{"formula": "Ce2Ti2SiO9", "sg": "C2/m", "xc": "HSE", "computed energy gap [eV]": 2.04}
{"formula": "(101) Y5PtAu4 surface", "sg": "P4/mmm", "case": "thickness t = 3.5 Å", "xc": "HSE", "DOS within ~0.2 eV of E_F [states/eV per atom]": 1.078}
{"formula": "C3H5N5O", "sg": "P21/c", "xc": "r2SCAN+rVV10 shifted to the HSE06 gap", "lowest photon energy with direct absorption coefficient α_dir ≥ 1 μm⁻¹ [eV]": 5.05, "computed absorption edge offset above E_g [eV]": 0.20, "lowest photon energy with direct absorption coefficient α_dir ≥ 10 μm⁻¹ [eV]": 5.43, "direct absorption coefficient at 589 nm [per μm]": 0.00, "photovoltaic efficiency limit of a 0.5 μm film from direct optical transitions [%]": 0.0}
{"formula": "BaCaCd4As4", "sg": "Cmmm", "xc": "r²SCAN", "cell volume per atom [Å³ per atom]": 25.5}
{"formula": "BaSrV4N8", "sg": "P-31m", "case": "at 600 K", "xc": "r²SCAN", "lattice contribution to the thermal conductivity parallel to a [W m⁻¹ K⁻¹]": 3.7, "lattice thermal conductivity κ_l in the b direction [W m⁻¹ K⁻¹]": 3.7, "κ_L,c [W m⁻¹ K⁻¹]": 1.6}
{"formula": "low-temperature Cu7PS6", "xc": "r²SCAN", "average Bader volume per Cu atom [Å3]": 13.1, "average Bader volume per P atom [Å3]": 10.1, "average Bader volume per S atom [Å3]": 20.1}
{"formula": "C18H20N6O10", "sg": "C2", "xc": "r2SCAN+rVV10", "ratio of bulk modulus to shear modulus": 2.52, "v_l [km s⁻¹]": 4.19, "S-wave velocity V_S [km s⁻¹]": 2.14, "average sound speed v_avg [km s⁻¹]": 2.39, "Debye temperature T_D [K]": 341, "lower limit of lattice thermal conductivity [W m⁻¹ K⁻¹]": 1.1}
{"formula": "ThPo2Te3", "sg": "Cmcm", "xc": "r2SCAN+D4", "net spin moment [μB/atom]": 0.00}
{"formula": "HgVTeO6", "sg": "C2/c", "xc": "r²SCAN", "enthalpy of formation [eV/atom]": -1.45}
{"formula": "Zr8Si", "sg": "I4/mmm", "xc": "r²SCAN", "B_0 [GPa]": 101}
{"formula": "Na4CaGe2Se6", "sg": "C2", "xc": "r2SCAN+SOC", "spin-orbit-induced spin splitting in the valence band [meV]": 23, "CB spin splitting [meV]": 5}
{"formula": "Sr2NiAuAl4", "sg": "Amm2", "case": "-3% biaxial strain in the (001) plane", "xc": "r²SCAN", "cell parameter a [Å]": 7.094, "lattice parameter b [Å]": 4.044, "lattice parameter c [Å]": 11.84, "ρ [g cm⁻³]": 5.271, "average nearest-neighbour interatomic distance [Å]": 2.620, "min. Al–1NN distance [Å]": 2.398}
{"formula": "1T-CrTe2", "xc": "AM05", "enthalpy of formation [eV/atom]": -0.12}
{"formula": "Nb2TaSiGe5", "sg": "C2", "case": "+2.4% (001) biaxial strain, out-of-plane dimension fixed", "xc": "r²SCAN", "DOS within ~0.2 eV of E_F [states/eV per atom]": 0.362, "energy difference ΔE with respect to the unstrained lattice [meV per atom]": 20.08, "average in-plane stress (σ_xx + σ_yy)/2 (tensile > 0) [GPa]": 7.951}
{"formula": "Sn2Pb3Si3", "sg": "Cmm2", "case": "biaxial ε_∥ = -0.5%, (001) plane", "xc": "HSE", "cell volume per atom [Å³ per atom]": 30.5}
{"formula": "BaAl2Si2O8", "sg": "P-3m1", "xc": "r²SCAN", "number of electrons in occupied 2p states per O atom": 5.2, "DOS-weighted average of E − E_VBM over occupied O 2p states [eV]": -2.31}
{"formula": "Ba2In2O5", "sg": "Ima2", "case": "substitutional F impurity at the O site, 8c site (0.01, 0.75, 0.25), most favorable growth conditions for this defect", "xc": "r2SCAN with HSE06 band edges", "remark": "further charges may be stable", "formation energy at the VBM for charge state +1 [eV]": -1.25, "formation energy at the VBM for charge state 0 [eV]": 0.92}
{"formula": "YSc3P3", "sg": "P213", "xc": "r²SCAN", "elastic modulus c11 [GPa]": 175, "elastic modulus c12 [GPa]": 58.7, "elastic modulus c44 [GPa]": 32.6}
{"formula": "Ba2Au", "sg": "P-3m1", "xc": "HSE", "B_0 [GPa]": 11}
{"formula": "ZrSnF6", "sg": "Fm-3m", "case": "holes", "xc": "HSE06+SOC", "Seebeck coefficient S at T = 900 K and doping concentration 1e+18 cm⁻³ [uV/K]": 728, "Seebeck coefficient S at T = 900 K and doping concentration 1e+19 cm⁻³ [uV/K]": 530, "Seebeck coefficient S at T = 900 K and doping concentration 1e+20 cm⁻³ [uV/K]": 333, "Seebeck coefficient S at T = 900 K and doping concentration 1e+21 cm⁻³ [uV/K]": 148}
{"formula": "CsMoO3(IO3)", "sg": "Pna21", "xc": "r²SCAN", "enthalpy of formation [eV/atom]": -1.51}
{"formula": "Rb3Ce(PO4)2", "sg": "P-3m1", "xc": "r2SCAN+U shifted to the HSE06 gap", "lowest photon energy with direct absorption coefficient α_dir ≥ 1 μm⁻¹ [eV]": 5.94, "computed absorption edge offset above E_g [eV]": 1.37, "lowest photon energy with direct absorption coefficient α_dir ≥ 10 μm⁻¹ [eV]": 7.83, "direct absorption coefficient at 589 nm [per μm]": 0.00, "photovoltaic efficiency limit of a 0.5 μm film from direct optical transitions [%]": 0.0}
{"formula": "Gd2Zn2Cu", "sg": "C2/m", "xc": "PET-OMat-S (machine-learned potential)", "lowest zone-center optical phonon frequency (negative if imaginary) [1/cm]": 45.68}
{"formula": "Cu2FeSn3S8", "sg": "R-3m", "case": "temp. 600 K", "xc": "r²SCAN", "upper cut-off frequency enclosing 50% of the integrated spectral thermal conductivity κ(ω) [1/cm]": 37, "upper cut-off frequency enclosing 90% of the integrated spectral thermal conductivity κ(ω) [1/cm]": 112}
{"formula": "α-quartz SiO2", "case": "complex of a substitutional Zr impurity at the Si site and a substitutional Mg impurity at the Si site", "xc": "HSE", "metastable (-/2-) charge transition level above the VBM [eV]": 3.48, "metastable (-/2-) charge transition level below the CBM [eV]": 4.30}
{"formula": "NbWMo2", "sg": "P4/mmm", "xc": "r²SCAN", "plasma frequency [eV]": 7.45, "r.m.s. Fermi speed [×10⁵ m/s]": 8.72, "ρ·λ [×10⁻¹⁶ Ω m²]": 8.09, "lowest plasma frequency ω_p [eV]": 7.38, "maximum plasma energy ħω_p [eV]": 7.60, "ρλ product along the best axis [×10⁻¹⁶ Ω m²]": 7.79}
{"formula": "Al4C1.875Si1.125", "sg": "P1", "case": "random solid solution", "xc": "HSE", "remark": "The cell didn't keep the structure that is given, since its atoms moved up to 1.7 Å from their sites and it was strained by 4%, so its values are those of a distorted form", "computed energy gap [eV]": 0.51}
{"formula": "LaRhIr2B", "sg": "P4/mmm", "xc": "r²SCAN", "distance between the nearest iridium and boron atoms [Å]": 2.12, "distance between the nearest rhodium and boron atoms [Å]": 2.17, "distance between the nearest lanthanum and rhodium atoms [Å]": 3.00}
{"formula": "TiO(SO4)", "sg": "C2/c", "xc": "r²SCAN", "m*_h,b [m0]": 4.5, "hole effective mass along a direction 28° from [10−1] [m0]": 4.6, "hole effective mass along a direction 5° from [101] [m0]": 22}
{"formula": "La5Pd2Au5", "sg": "C2/m", "xc": "r²SCAN", "remark": "metallic, and in good metals electrons carry most of the heat", "ratio of bulk modulus to shear modulus": 4.22, "v_l [km s⁻¹]": 3.14, "S-wave velocity V_S [km s⁻¹]": 1.33, "average sound speed v_avg [km s⁻¹]": 1.51, "Debye temperature T_D [K]": 152, "lower limit of lattice thermal conductivity [W m⁻¹ K⁻¹]": 0.37}
{"formula": "Sc2GeO5", "sg": "C2/c", "xc": "HSE", "net spin moment [μB/atom]": 0.00}
{"formula": "RbTb(SeO4)2", "sg": "P-3", "xc": "r²SCAN", "m_e* [m0]": 0.62}